DFT results

CB electrons in AgCuGa2Te2Se2 [C2] was studied in HSE06+SOC, where its maximum power factor divided by relaxation time at 300 K equals 1.8 ×10¹⁰ W/(m K² s), its maximum power factor divided by relaxation time at 600 K equals 6.6 ×10¹⁰ W/(m K² s) and its maximum power factor divided by relaxation time at 900 K equals 15 ×10¹⁰ W/(m K² s).